Calculated properties

We ran r2SCAN+D3(BJ) on As1 In1 S3 (Cmc21) and found that its directionally averaged hole effective mass (harmonic mean) is 0.659 m_e.